Na3O(CN) (space group P4mm)
functional: HSE06+D3
volume of the conventional unit cell: 87.18 Å³
number of atoms in the cell: 6

MnAlSn (space group Pnma)
functional: DFT-r2SCAN
volume of the conventional unit cell (Z = 4): 183.4 Å³
volume per atom: 15.28 Å³

RePt8 (space group I4/mmm)
functional: MACE-MPA-0 (machine-learned potential)
volume of the conventional unit cell (Z = 2): 278.9 Å³
volume per atom: 15.50 Å³

CaInCl3 (space group R3m)
functional: AM05
volume of the conventional unit cell (hexagonal axes, Z = 3): 478.8 Å³
volume per atom: 31.92 Å³

HgZnS2 (space group I-42d)
functional: HSE06+D3
volume of the conventional unit cell: 349.3 Å³
number of formula units Z: 4
volume per atom: 21.83 Å³

Sr6Co2C6P5N (space group Pm)
functional: SevenNet-l3i5 (machine-learned potential)
volume of the conventional unit cell (Z = 1): 461.5 Å³

cubic antiperovskite Ca3GeO
functional: PET-OMat-S (machine-learned potential)
volume of the conventional unit cell: 106.5 Å³
number of formula units Z: 1

A15 Nb3Sn (space group Pm-3n)
functional: DFT-PBE
volume of the conventional unit cell: 150.4 Å³
number of formula units Z: 2

calcite CaCO3 (space group R-3c)
functional: DFT-PBEsol
volume of the conventional unit cell (hexagonal axes, Z = 6): 366.0 Å³

CsRbBr2F2 (space group I4mm)
functional: DFT-PBEsol
volume of the conventional unit cell: 338.6 Å³
number of formula units Z: 2

TlBi(AsO4)2 (space group I-4)
functional: DFT-r2SCAN
volume of the conventional unit cell (Z = 2): 292.8 Å³
volume per atom: 12.20 Å³

PdGa15O17F15 (space group P2)
functional: r²SCAN+rVV10
volume of the conventional unit cell (Z = 1): 514.1 Å³

CoBi (space group P6_3/mmc)
functional: DFT-r2SCAN
volume of the conventional unit cell: 73.82 Å³
number of atoms in the cell: 4
volume per atom: 18.45 Å³

Al2In4N3As3 (space group Amm2)
functional: rVV10
volume of the conventional unit cell: 498.8 Å³
number of formula units Z: 2

Cr2SiO4 (space group Fddd)
functional: r²SCANh
volume of the conventional unit cell (Z = 8): 610.4 Å³

SnSb2Te4 (space group R-3m)
functional: r²SCAN+rVV10
volume of the conventional unit cell (hexagonal axes): 687.8 Å³
number of atoms in the cell: 21

HfZrWIr (space group F-43m)
functional: DFT-r2SCAN
volume of the conventional unit cell: 284.7 Å³
number of atoms in the cell: 16

KSc5S6 (space group P-3m1)
functional: DFT-r2SCAN
volume of the conventional unit cell: 231.8 Å³
number of atoms in the cell: 12

KGaSe2 (space group I4/mcm)
functional: DFT-PBEsol
volume of the conventional unit cell: 407.2 Å³
number of atoms in the cell: 16
volume per atom: 25.45 Å³

MnGeO4 (space group I4_1md)
functional: r²SCAN+U
volume of the conventional unit cell: 223.2 Å³
number of formula units Z: 4

SrLa2AlN (space group P4/mmm)
functional: DFT-PBEsol
volume of the conventional unit cell (Z = 1): 130.3 Å³

L12 LuAl3 (space group Pm-3m)
functional: DFT-PBE
volume of the conventional unit cell (Z = 1): 73.01 Å³

wurtzite ZnS (space group P6_3mc)
functional: Stillinger-Weber (force field)
volume of the conventional unit cell: 78.99 Å³
number of atoms in the cell: 4

Ba10Gd3Y2Cu15O35 (space group Pmmm)
functional: DFT-r2SCAN
volume of the conventional unit cell: 864.5 Å³
number of atoms in the cell: 65